orthorhombic Zr2Rh3Si4 (Cmce)
functional: r²SCAN
density ρ: 7.44 g/cm^3

cubic K2Be3Mn2F12 (P2_13)
functional: HSE06
magnitude of the largest Mn magnetic moment within atomic spheres: 4.29 μ_B